Compound & Symmetry & Method & Undoped Seebeck coefficient with scattering by density of states (300 K) [μV/K] & Undoped Seebeck coefficient with scattering by density of states (600 K) [μV/K] & Undoped Seebeck coefficient with scattering by density of states (900 K) [μV/K] \\
\hline
AgCuZnSnTe$_{4}$ & No. 82 & HSE06 + SOC & -377 & -188 & -127 \\